| compound | space group | functional | result |
|---|---|---|---|
| Cs2NaCrCl6 | Fm-3m | DFT-LDA | depth of absorption at 30.4 nm by TDDFT 115.5 nm; depth of absorption at 58.4 nm by TDDFT 9.9 nm; reflectance at 30.4 nm by TDDFT 0.33 %; reflectance at 58.4 nm by TDDFT 12.9 %; depth of absorption at 30.4 nm over that at 58.4 nm 11.7 |
| GdBiS3 | R3c | DFT-LDA | depth of absorption at 30.4 nm by TDDFT 38.5 nm; depth of absorption at 58.4 nm by TDDFT 28.4 nm; reflectance at 30.4 nm by TDDFT 0.28 %; reflectance at 58.4 nm by TDDFT 2.6 %; depth of absorption at 30.4 nm over that at 58.4 nm 1.4 |
| MgS2 | Pa-3 | DFT-LDA | depth of absorption at 30.4 nm by TDDFT 385.2 nm; depth of absorption at 58.4 nm by TDDFT 20.0 nm; reflectance at 30.4 nm by TDDFT 0.19 %; reflectance at 58.4 nm by TDDFT 9.4 %; depth of absorption at 30.4 nm over that at 58.4 nm 19.3 |
| LiMoIr6 | P-6m2 | r2SCAN meta-GGA | depth of absorption at 30.4 nm by TDDFT 12.0 nm; depth of absorption at 58.4 nm by TDDFT 4.1 nm; reflectance at 30.4 nm by TDDFT 2.18 %; reflectance at 58.4 nm by TDDFT 29.6 % |